DFT results

| compound | symmetry | method | result |
|---|---|---|---|
| Ba2 Cu3 Na1 S5 | C2/m | r2SCAN | volume of the unit cell 939.0 Å³; number of formula units Z 4 |
| In2 N5 Sc2 Y1 | C2/m | SevenNet-l3i5+D3(BJ) (machine-learned potential) | volume of the unit cell 250.3 Å³; number of formula units Z 2 |
| Al1 Ga3 Rh4 Y2 | Amm2 | MACE-MPA-0 (machine-learned potential) | volume of the unit cell 362.4 Å³; number of formula units Z 2 |
| Ca1 Ni3 Sc2 | P4/mmm | PBEsol | volume of the unit cell (Z = 1) 98.80 Å³ |
| Hf3 N8 Sc1 W1 Y2 | C2/m | r2SCAN | volume of the unit cell 381.6 Å³; number of formula units Z 2; volume per atom 12.72 Å³ |
| Rh7 Ta1 | Fm-3m | r2SCAN | volume of the unit cell (32 atoms) 451.0 Å³ |
| ordered CdSe0.8Te0.2 | I-4m2 | Stillinger-Weber (force field) | volume of the unit cell 577.3 Å³; number of atoms in the cell 20 |
| Ga1 Ni1 Te2 | C2/m | r²SCAN+rVV10 | volume of the unit cell 393.0 Å³; number of formula units Z 4 |
| Fe1 La1 S3 | Pm-3m | SevenNet-l3i5 (machine-learned potential) | volume of the unit cell 92.75 Å³; number of atoms in the cell 5 |
| Al1 Cu1 O6 Sn2 | C2/m | r²SCAN+rVV10 | volume of the unit cell (Z = 6) 702.0 Å³ |
| Bi2Te3 (bismuth telluride) | R-3m | PET-OMAD-S+D3(BJ) (machine-learned potential) | volume of the unit cell (hexagonal axes, Z = 3) 473.2 Å³; volume per atom 31.55 Å³ |
| TiAg8 | I4/mmm | LDA | volume of the unit cell 290.0 Å³; number of atoms in the cell 18; volume per atom 16.11 Å³ |
| Ag2 Ba3 Zn1 | Pnma | r2SCAN | volume of the unit cell 882.7 Å³; number of atoms in the cell 24 |
| HfGe | Fm-3m | r2SCAN | volume of the unit cell 159.0 Å³; number of atoms in the cell 8 |
| Ga7 Zr1 | Fm-3m | HSE06 | volume of the unit cell 571.7 Å³; number of formula units Z 4 |
| Al1 N2 Y1 | C2/m | SevenNet-0 (machine-learned potential) | volume of the unit cell 288.9 Å³; number of formula units Z 6 |